DFT results

| formula | space group | functional | result |
|---|---|---|---|
| Br8Li6Zn | Fm-3m | HSE06 hybrid DFT | theoretical bandgap 4.68 eV |
| AuGeTe3Y | P2_1/m | r²SCAN+rVV10 | atomic volume 29.1 A^3/atom |
| BeSiAsP | I212121 | r²SCAN+SOC | σ/τ at zero doping and T = 600 K 9.6e-05 ×10¹⁸ per Ω m s; σ/τ at zero doping and T = 900 K 0.0072 ×10¹⁸ per Ω m s |
| Ba2Cl6Cu | P2_1/c | r²SCAN+U+rVV10 | atomic volume 27.1 A^3/atom |